Calculated properties

r2SCAN predicts that Rb<sub>2</sub>CrTe<sub>2</sub> (Ibam, orthorhombic) has a unit-cell volume of 800.2 Å³ and a number of atoms in the cell of 20.